Calculated properties

| Formula | Space group | Method | Result |
|---|---|---|---|
| Ru3Mo3Al2 | R32 | SCAN | cell volume (hexagonal axes, Z = 3) 343.4 Å³ |
| Sc3Zn2Ge | P-3m1 | MS1 | cell volume V (Z = 1) 111.4 Å³ |